Computed values

Ga₂Fe₂Sb₂O₉ [Pbam, #55] was studied in r2SCAN+U, where its maximum on-site magnetic moment equals 3.97 Bohr magnetons, its net magnetization equals 0.00 T and its magnetic energy difference ΔE = E_other − E_FM (lowest-energy other order) equals -15 meV per magnetic atom.